First-principles data

formula  space group  functional  remark  result
LiBa₄CeCd₄P₇  #160  DFT (r2SCAN)  -  volume of the unit cell (hexagonal axes) 1349 Å³; number of formula units Z 3
K₄SSe  #123  DFT (r2SCAN)  -  unit cell volume (6 atoms) 214.9 Å³; volume per atom 35.82 Å³
BaSrHf₂O₆  #123  MACE-MPA-0 (machine-learned potential)  -  unit cell volume 145.2 Å³; number of atoms in the cell 10; volume per atom 14.52 Å³
SnGe₃  #31  SevenNet-l3i5 (machine-learned potential)  -  cell volume 213.3 Å³; number of formula units Z 2
HgCo₂S₄  #227  r2SCAN+rVV10  -  unit cell volume 945.3 Å³; number of formula units Z 8; volume per atom 16.88 Å³
Hf₃VO₈  #25  DFT (LDA)  -  cell volume 121.8 Å³; number of atoms in the cell 12; volume per atom 10.15 Å³
BeCdSn2Bi4  I-4  SG4  -  volume of the unit cell (16 atoms) 536.8 Å³
Ca2PoI2  R-3m  HSE06+D3  -  unit cell volume (hexagonal axes) 540.9 Å³; number of formula units Z 3
CeRhCoSnSi  #44  SevenNet-0 (machine-learned potential)  -  unit cell volume (Z = 2) 187.6 Å³
Li2Mg3Al2Te2Se5  P-3m1  DFT (r2SCAN)  -  unit cell volume 329.8 Å³; number of formula units Z 1
RbAlTiO₄  #5  DFT (r2SCAN)  -  cell volume (42 atoms) 781.2 Å³
MnGeO₃ ilmenite  -  DFT (r2SCAN)  -  unit cell volume (hexagonal axes) 313.2 Å³; number of atoms in the cell 30; volume per atom 10.44 Å³
Pt₃Te₄Se₂  #146  HSE06+D3(BJ)  -  unit cell volume (hexagonal axes, 27 atoms) 585.7 Å³; volume per atom 21.69 Å³
HfTi3O8  Pm  GFN1-xTB (tight binding)  doubtful: it relaxed to a cell whose proportions differ from the given one's by over 8%  volume of the unit cell 190.8 Å³; number of formula units Z 1
KAgHfS₃  #63  DFT-PBEsol  -  unit cell volume 529.4 Å³; number of formula units Z 4
Cs2CuO3  Cmcm  DFT (r2SCAN)  -  unit cell volume (24 atoms) 532.1 Å³
Nb₂VIr₉  #123  DFT (r2SCAN)  -  cell volume 173.9 Å³; number of atoms in the cell 12
Na₃H₅Se₄O₁₆  #2  DFT (r2SCAN)  -  unit cell volume (Z = 1) 349.7 Å³
Er₅Rh₂O₁₂  #12  DFT (r2SCAN)  -  conventional cell volume (38 atoms) 481.1 Å³; volume per atom 12.66 Å³
Ca₂LaInSe₂S₂  #10  MS1  -  conventional cell volume (8 atoms) 219.7 Å³; volume per atom 27.46 Å³
LiCaIn2  F-43m  MACE-MPA-0 (machine-learned potential)  -  unit cell volume (16 atoms) 383.4 Å³
C₁₄H₁₂CuN₂O₁₀  #2  r2SCAN+rVV10  -  unit-cell volume 732.4 Å³; number of formula units Z 2; volume per atom 9.390 Å³
BaSnHf2O6  Pmm2  MACE-MPA-0 (machine-learned potential)  -  volume of the conventional unit cell (Z = 1) 148.4 Å³
ScAlTeO₆  #149  hybrid DFT (HSE06)  -  unit cell volume 97.02 Å³; number of formula units Z 1; volume per atom 10.78 Å³
Hf₃ZrN₄  #221  MACE-MPA-0 (machine-learned potential)  -  unit cell volume 94.34 Å³; number of atoms in the cell 8
Ca2ThTeS3  Amm2  DFT (r2SCAN)  -  cell volume V (14 atoms) 406.7 Å³
Ga4Te3Se  P3m1  MACE-MPA-0+D3(BJ) (machine-learned potential)  -  cell volume V 225.5 Å³; number of formula units Z 1
wurtzite InSb  -  DFT (LDA)  -  unit-cell volume 134.9 Å³; number of atoms in the cell 4
InAlO₃  #12  DFT-PBEsol  -  cell volume V (20 atoms) 221.6 Å³
Fe₅Sc₃O₁₂  #1  DFT-PBE  -  conventional cell volume 218.2 Å³; number of atoms in the cell 20
Na₃AuS₂  #155  DFT (r2SCAN)  -  unit cell volume (hexagonal axes, 18 atoms) 530.2 Å³
K₂Li₄AsSb  #25  WC  -  unit cell volume (8 atoms) 201.2 Å³